Calculated properties

r2SCAN+U run on MgFe₂O₄ (magnesium ferrite) [Cmcm, orthorhombic] finished: maximum local spin magnetic moment μ_spin within a sphere = 3.91 μB, altermagnetic stabilisation energy, min E_other − min E_AM = -69 meV per magnetic atom [lab value: MgFe2O4 (spinel, Fd-3m): ordered moment = 3.89 μB (for Fe, Fe3+ on tetrahedral A site, 14 mol% Mg on A sites, neutron diffraction)]